Simulation summary

crystal, space group, method, result
In2GaB7N10, P1, r²SCAN, volume of the conventional unit cell (20 atoms) 158.0 Å³
Ta2Pd, Fmmm, MACE-MPA-0 (machine-learned potential), conventional cell volume 205.6 Å³; number of formula units Z 4
1T-TaSe2, -, rev-vdW-DF2, cell volume 65.41 Å³; number of atoms in the cell 3
Rh5PtNi2, Cm, r²SCAN, cell volume V (16 atoms) 213.6 Å³; volume per atom 13.35 Å³
TlInF2, Amm2, PET-MAD-S 1.6 (machine-learned potential), unit cell volume 168.2 Å³; number of formula units Z 2
LaHBrI, R3m, r2SCAN+D3(BJ), "conventional cell volume (hexagonal axes, 12 atoms) 333.8 Å³; volume per atom 27.82 Å³"
Na2ClI, R-3m, GGA-PBE, volume of the conventional unit cell (hexagonal axes) 345.1 Å³; number of formula units Z 3; volume per atom 28.76 Å³
Na3AcI6, C2, r2SCAN+rVV10, cell volume V (Z = 2) 800.6 Å³; volume per atom 40.03 Å³
LuFeTe3, Pm-3m, GGA-PBE, unit cell volume (5 atoms) 136.3 Å³; volume per atom 27.27 Å³
YGaN2, R3m, r²SCAN, unit cell volume (hexagonal axes) 353.0 Å³; number of formula units Z 6; volume per atom 14.71 Å³
2H-Ag, -, SevenNet-0 (machine-learned potential), unit cell volume (2 atoms) 36.18 Å³
double perovskite Ba2ZnWO6, -, LDA, volume of the unit cell 512.3 Å³; number of atoms in the cell 40